Calculated properties

ZrSnHf2Si2O12 (space group C2) was studied in LDA, where its volume of the conventional unit cell (36 atoms) equals 716.4 Å³. InGeBi (space group Cm) was studied in PBEsol, where its volume of the conventional unit cell equals 308.0 Å³ and its number of formula units Z equals 4. Within r2SCAN, elpasolite K2LiScF6 (space group Fm-3m) is found to have a volume of the conventional unit cell of 534.4 Å³ and a number of atoms in the cell of 40. Within r2SCAN, Li₃Pd₁₂CuB₂ (space group Cm) is found to have a volume of the conventional unit cell of 503.3 Å³ and a number of formula units Z of 2.